{"compound": "Ge3Ni3Si4", "space_group": "No. 229", "method": "GGA-PBE", "cell volume V (40 atoms) [Å³]": 575.6}
{"compound": "ScIn2GaO6", "space_group": "R3", "method": "vdW-DF", "unit cell volume (hexagonal axes) [Å³]": 380.1, "number of atoms in the cell": 30}